Computed values

Formula, Space group, Theory, Remark, Result
AlVW₂O₈, "P2/c, no. 13", r²SCAN+U, -, total spin moment 0.00 μB per formula unit
Li₂MgGe₃, "I4₁/amd, no. 141", r2SCAN, -, magnetic moment 0.00 μB/formula unit
ThH2Br2, P-3m1, optB86b-vdW, -, magnetic moment 0.00 μB/formula unit
La₂AlP₃, "Pnma, no. 62", r2SCAN, -, net moment 0.00 μB/formula unit
Mg₄Sb₂O₉, "P3̄c1, no. 165", r2SCAN, -, magnetic moment 0.00 μB/formula unit
Cs₃AlICl₅, "F4̄3m, no. 216", PBE, -, total spin moment 0.00 μB per formula unit
Hg₅Se₄S, "R3m, no. 160", r²SCAN+rVV10, -, total spin moment 0.00 μB per formula unit
HfTiMoCo, "F4̄3m, no. 216", r2SCAN, -, magnetic moment 0.00 μB/formula unit
In₃Zr₄N₃, "R3̄m, no. 166", r2SCAN, -, total magnetic moment 0.00 μB per formula unit
La2NSeF, I-4m2, r2SCAN, -, total spin moment 0.00 μB per formula unit
EuPtCd₂, "Cmcm, no. 63", r2SCAN, -, magnetic moment per formula unit 0.00 μB
CsAlTe2, C2/c, r²SCAN+rVV10, -, total magnetic moment 0.00 μB per formula unit
trippkeite (CuAs₂O₄), -, SCAN, -, magnetic moment 1.00 μB/formula unit
RuNi₂Ga, "Fm3̄m, no. 225", WC, another spin order may be lower, magnetic moment 1.14 μB per formula unit
NiHg, "R3̄m, no. 166", r2SCAN, -, magnetic moment 0.00 μB per formula unit
EuGe₂, "P6/mmm, no. 191", LDA, another spin order may be lower, total spin moment per formula unit 6.83 μB
NiAg, Pm-3m, PBE, -, net moment 0.21 μB/formula unit
BaMnAu2, P4/mmm, PBE, another spin order may be lower, total magnetic moment 4.19 μB per formula unit
SiSe₂, "P2₁/c, no. 14", r²SCAN+rVV10, -, total spin moment 0.00 μB per formula unit
CoRhPtNi, Pmmm, r2SCAN, another spin order may be lower, total moment μ_tot 4.44 μB per formula unit
lacunar spinel GaV₄S₈, "F4̄3m, no. 216", vdW-DF-cx, -, magnetic moment per formula unit 0.7 μB
Li2CdSiO4, Pmn21, LDA, -, magnetic moment 0.00 μB per formula unit
TiMo, Pm-3m, r2SCAN, -, total spin moment 0.00 μB/formula unit
BaSnAs2, I4/mcm, r²SCANh, -, total spin moment 0.00 μB/formula unit
L21 Cu₂MnIn, -, BLYP, -, total magnetic moment 3.74 μB/formula unit
Ba₄ZrB₉N₉F₁₂, "C2, no. 5", r2SCAN, -, magnetic moment per formula unit 0.00 μB
Ni5ZrO4(BO3)2, Pmc21, r²SCAN+U, -, magnetic moment per formula unit 2.00 μB
LiSn, "Pmma, no. 51", r2SCAN, -, total moment μ_tot 0.00 μB per formula unit
HgZn₁₅O₁₆, "Cm, no. 8", B3LYP, -, total magnetic moment per formula unit 0.00 μB
Mn₂GeSe₄, "I4̄2m, no. 121", LDA, -, net magnetic moment 0.00 μB/formula unit
Li5Ni3As4O16, Pm, r2SCAN, another spin order may be lower, net moment 5.01 μB/formula unit
Sc₂TiLaO₆, "R3, no. 146", PBEsol, another spin order may be lower, magnetic moment 1.0 μB per formula unit